HgGe2SnSe4 (Cmmm) was studied in PBEsol, where its unit cell volume equals 369.3 Å³ and its number of formula units Z equals 2. Within HSE06, 1T-ZrSe2 (P-3m1) is found to have a unit cell volume (Z = 1) of 84.45 Å³. Within SevenNet-0 (machine-learned potential), Sr2NiP (Amm2) is found to have a unit cell volume of 209.7 Å³ and a number of formula units Z of 2. GeS2Br6F6 (P-1) was studied in r2SCAN+D4, where its unit cell volume equals 371.2 Å³ and its number of formula units Z equals 1. Ra3Sr3Te2O4 (P-1) was studied in r²SCAN, where its unit cell volume equals 371.2 Å³ and its number of atoms in the cell equals 12. Within r²SCAN, CaF2 (Fm-3m) is found to have a unit cell volume (Z = 4) of 160.9 Å³. Within r2SCAN+rVV10, MnGeTe3 (R-3) is found to have a unit cell volume (hexagonal axes) of 852.7 Å³, a number of atoms in the cell of 30 and a volume per atom of 28.42 Å³. Within r2SCAN+U+rVV10, Zn3Mn2F12 (C2/m) is found to have a unit cell volume of 407.3 Å³, a number of atoms in the cell of 34 and a volume per atom of 11.98 Å³.